DFT results

crystal, space group, system, functional, result
Ba3BiO6, P21/c, -, DFT (r2SCAN), stiffness matrix element C44 28.8 GPa; stiffness matrix element C55 24.9 GPa; stiffness matrix element C66 32.9 GPa; stiffness matrix element C15 -7.1 GPa; stiffness matrix element C25 10.0 GPa; stiffness matrix element C35 -6.1 GPa
KCuZrSe3, Cmcm, "barium-for-potassium substitution, at the chemical potential limit most favorable to the defect", r2SCAN with HSE06 band edges, formation energy with the Fermi level at midgap 0.03 eV
MgZnS2, I-42d, at a temperature of 300 K, DFT (r2SCAN), lattice contribution to the thermal conductivity 15 W/m-K; phonon thermal conductivity of the isotopically pure crystal 15 W/m-K; lattice thermal conductivity κL for 100 nm grains 6.1 W/m-K; phonon thermal diffusivity Dph 8.5 mm²/s; isochoric heat capacity per unit volume 1.74 MJ/(m³ K); heat-capacity-weighted anharmonic linewidth-to-frequency ratio in percent 1.0
MgCu4Ag, F-43m, -, DFT (r2SCAN), reflectivity at 450 nm 58 %; reflectivity at 550 nm 68 %; reflectivity at 633 nm 80 %; reflectivity at 650 nm 81 %
La6NO5, C2/m, -, MACE-MPA-0 (machine-learned potential), volume per atom 16.9 Å3/atom
Mo3Ru2Ni, P-6m2, "(11-20) face, d_slab = 6.8 Å", hybrid DFT (HSE06), calculated energy band gap 0.00 eV
Sn3Ge5, Pmm2, -, GFN1-xTB (tight binding), minimum optical phonon frequency ω_min at the Γ point (imaginary modes negative) 24.29 cm-1
MoPdNi2Ge2, P4mm, "-1.5% uniaxial strain along [001], other dimensions held", DFT (PBEsol), density of electronic states g(E) within roughly 0.2 eV on either side of the Fermi level 0.817 states/eV per atom; energy relative to the unstrained structure 3.014 meV per atom; axial stress under uniaxial loading (tensile positive) -4.997 GPa